Simulation summary

r2SCAN meta-GGA gives rhombohedral As1 In1 O3 (R3m, no. 160) a phonon entropy at 50 K of 12.0 J/(mol K), a phonon entropy at 100 K of 35.0 J/(mol K), a phonon entropy at 200 K of 78.5 J/(mol K), a phonon entropy at 298 K of 114.0 J/(mol K), a phonon entropy at 600 K of 189.0 J/(mol K) and a phonon entropy at 1000 K of 250.0 J/(mol K).

r2SCAN meta-GGA gives wurtzite-derived Zn2PN3 a phonon entropy at 50 K of 4.2 J/(mol K), a phonon entropy at 100 K of 21.0 J/(mol K), a phonon entropy at 200 K of 59.4 J/(mol K), a phonon entropy at 298 K of 94.2 J/(mol K), a phonon entropy at 600 K of 175.8 J/(mol K) and a phonon entropy at 1000 K of 246.6 J/(mol K).

r2SCAN meta-GGA gives Mg5Pd10Si16 (F-43m) a phonon entropy at 50 K of 53 J/(mol K), a phonon entropy at 100 K of 226 J/(mol K), a phonon entropy at 200 K of 570 J/(mol K), a phonon entropy at 298 K of 831 J/(mol K), a phonon entropy at 600 K of 1339 J/(mol K) and a phonon entropy at 1000 K of 1724 J/(mol K).

r2SCAN+rVV10 gives monoclinic Au2 F8 Sb1 (C2/m, no. 12) a phonon entropy at 50 K of 53 J/(mol K), a phonon entropy at 100 K of 125 J/(mol K), a phonon entropy at 200 K of 242 J/(mol K), a phonon entropy at 298 K of 328 J/(mol K), a phonon entropy at 600 K of 502 J/(mol K) and a phonon entropy at 1000 K of 637 J/(mol K).